compound  symmetry  method  result
tetragonal Ba2 In1 O6 Sb1  No. 123  MACE-MPA-0+D3(BJ) (machine-learned potential)  conventional cell volume 147.2 Å³; number of atoms in the cell 10
Pd4CuIn5  P3m1  PET-OMat-S (machine-learned potential)  volume of the conventional unit cell 191.1 Å³; number of formula units Z 1; volume per atom 19.11 Å³
Mg3BN3  P63/mmc  HSE06  unit cell volume 173.0 Å³; number of atoms in the cell 14; volume per atom 12.36 Å³
monoclinic Co3PtGe4 (cobalt platinum germanide)  No. 12  r2SCAN+rVV10  volume of the unit cell 218.7 Å³; number of formula units Z 2; volume per atom 13.67 Å³